DFT results

Q: What does PET-OMat-S (machine-learned potential) give for MgSc3In (space group Cmcm)?
A: The conventional cell volume is 463.6 Å³ and the number of formula units Z is 4.

Task: estimate the PET-OMat-S+D3(BJ) (machine-learned potential) result for GaAlSb2 (space group P3m1).
Answer: unit-cell volume (4 atoms) 116.1 Å³ and volume per atom 29.02 Å³